Calculated properties

high-pressure clinoenstatite (MgSiO3) (C2/c), at 300 K by r²SCAN -> lattice thermal conductivity κ$_L$ 12 W/m-K, k$_L$ (no isotope scattering) 13 W/m-K, lattice thermal conductivity of a polycrystal with 100 nm grains 8.3 W/m-K, phononic thermal diffusivity 4.7 mm²/s, constant-volume heat capacity 2.64 MJ/(m³ K), heat-capacity-weighted mean anharmonic linewidth relative to frequency (%) 0.97 [lab value: MgSiO3 (enstatite, Pbca): thermal conductivity 4.5 W/(m K) (298 K, average of literature measurements, mostly 20-35 C)]
VW$_4$ (I4/m, tetragonal) by r²SCAN -> enthalpy of formation -0.1 eV atom⁻¹
CsPbH (P2$_1$/m, monoclinic) by r²SCAN -> V/N 36 A^3/atom
PbZnBP$_2$O$_9$ (P$\bar{1}$, triclinic) by HSE06 -> calculated band gap E$_g$ 2.6 eV
Mg$_8$AuSn$_2$ (Immm, orthorhombic) by r²SCAN -> calculated band gap with SOC 0.00 eV
Sc$_2$ZnIn (P4/mmm, tetragonal) by r²SCAN -> density of states at the Fermi energy 0.78 per eV per atom
YAs$_2$O$_4$Cl (P42$_1$2, tetragonal) by r²SCAN -> calculated band gap E$_g$ 3.5 eV
amorphous Ti$_{0.37}$Hf$_{0.36}$Al$_{0.27}$O$_{1.865}$ by r²SCAN+rVV10 (remark: a learned potential made the glass) -> mass per unit volume 5.972 g/cm^3, Young modulus 132.988 GPa, average cation coordination number 5.692, mean bond length 1.982 Å, energy of formation from the elements -3.430 eV atom⁻¹
Y$_3$PdAg$_2$ (P4/mmm, tetragonal) by r²SCAN -> V/N 23 A^3/atom
AuSe$_6$Cl$_2$ (P$\bar{1}$, triclinic) by r²SCAN+rVV10 shifted to the HSE06 gap -> calculated E$_{onset}$ − E$_g$ 0.10 eV, lowest photon energy with direct absorption coefficient α$_{dir}$ ≥ 10 μm⁻¹ 1.15 eV, direct optical absorption coefficient α at λ = 589 nm 16 per μm, ideal PCE at 0.5 μm absorber thickness (direct transitions only) 23.0 %
lanthanum fluorosulfide (101) on strontium titanate (100), lattice match 2 by r²SCAN+rVV10 with HSE06 band edges -> E$_v$(LaSF) - E$_v$(SrTiO$_3$) 0.773 eV, E$_c$(LaSF) - E$_c$(SrTiO$_3$) -0.209 eV
Dy$_5$Au$_2$Bi (I4/mcm, tetragonal) by r²SCAN -> resistivity × MFP, worst axis 29.3 ×10⁻¹⁶ Ω m²